DFT results

With r2SCAN meta-GGA, we obtain for ZnGaAl in Cmcm an average volume per atom of 17 Å^3/atom.

With r2SCAN+U, we obtain for Sr2MnCrO6 in Cm a crystal density of 5.35 g/cm^3 and a decomposition energy (negative if stable) of 29 meV/atom.

Calculations on CaMg2Al20 in P3m1 with r2SCAN meta-GGA yield a crystal density of 2.61 g/cm^3, a decomposition energy (negative if stable) of 25 meV/atom, a cohesive energy of the solid of 3.39 eV per atom and a N(EF) of 0.35 per eV per atom.

With PBE+D3(BJ), we obtain for K4Ga4SSe7 in P3m1 (at 2 GPa) a calculated electronic band gap of 0.0 eV.

Calculations on Bi2Cd2S3I4 in P-3m1 with r2SCAN+D4 yield an electron density-of-states effective mass of 0.44 m_0, a minimum CB to CB+1 separation ΔE_min around the CBM of 1.18 eV, a m*e along the lightest axis of 0.17 m_0, a splitting between the lowest and next conduction bands at the conduction band minimum of 1.42 eV, a DOS effective mass md* for holes of 4.69 m_0 and a minimum VB1–VB2 splitting over states near the VBM of 0.00 eV.

Calculations on Pt4Te3S in I-42m with GGA-PBEsol yield an average volume per atom of 24 Å^3/atom.

Calculations on antifluorite Rb2Se in Fm-3m (+2.4% biaxial strain in the (001) plane, other dimensions held) with GW (G0W0@PBE) yield a calculated minimum vertical band gap of 3.442 eV.

With r2SCAN meta-GGA, we obtain for YHf2TiN4 in P6_3/mmc a crystal density of 9.70 g/cm^3, a decomposition energy (negative if stable) of 70 meV/atom, a cohesive energy of the solid of 6.97 eV per atom and a N(EF) of 0.21 per eV per atom.

Calculations on LaPt6B2 in P6/mmm with r2SCAN meta-GGA yield an average volume per atom of 17 Å^3/atom.

With r2SCAN meta-GGA, we obtain for ScMo2N4 in Pnnm a crystal density of 6.15 g/cm^3, a cohesive energy of the solid of 5.94 eV per atom and a N(EF) of 0.28 per eV per atom.

Calculations on HfMo5Si4 in Amm2 with GGA-PBE yield a compression modulus of 208 GPa.

With GGA-PBEsol, we obtain for Li2BeSi in R-3m a lowest principal resistivity ρ_min at 300 K (phonon scattering only) of 17.88 μΩ cm, a ratio of the largest to the smallest principal resistivity of 10.18, a phonon-limited electrical resistivity at 77 K from the Ziman formula of 2.22 μΩ cm, a temperature coefficient of the phonon-limited resistivity at 300 K of 0.46 % per K, a Drude relaxation time at 300 K of 23.7 fs and a ħω_p (PBEsol) of 2.84 eV.